DFT results

Bi4Ba3O12 in #229 was studied in r2SCAN, where its barium 5d density of states at the Fermi energy per eV per barium atom equals 0.002, its bismuth 6s density of states at the Fermi energy per eV per bismuth atom equals 0.11, its bismuth 6p density of states at the Fermi energy per eV per bismuth atom equals 0.031 and its oxygen 2p density of states at the Fermi energy per eV per oxygen atom equals 0.073.